α-gallium oxide | DFT (LDA) | unit cell volume (hexagonal axes) 284.1 Å³ | number of formula units Z 6
SrCd2Sb2 in P-3m1 | rev-vdW-DF2 | cell volume V (5 atoms) 152.3 Å³ | volume per atom 30.46 Å³
MgCdZnO3 (magnesium cadmium zinc oxide) in Pna21 | DFT (r2SCAN) | unit cell volume (Z = 4) 314.9 Å³
Re3CN in R-3m | DFT (r2SCAN) | cell volume (hexagonal axes) 334.2 Å³ | number of atoms in the cell 30
Al2InBSb4 in P-4m2 | DFT-PBEsol | cell volume (8 atoms) 219.7 Å³ | volume per atom 27.46 Å³
Au-Cd-Pb compound AuCdPb8 in C222 | MACE-MPA-0 (machine-learned potential) | unit cell volume (Z = 2) 620.1 Å³
Mn-Pd-Ga compound MnPd3Ga in C2/c | DFT (r2SCAN) | volume of the unit cell 293.8 Å³ | number of atoms in the cell 20
Pb4SSeTe2 in Pmm2 | DFT (r2SCAN) | unit cell volume 252.3 Å³ | number of formula units Z 1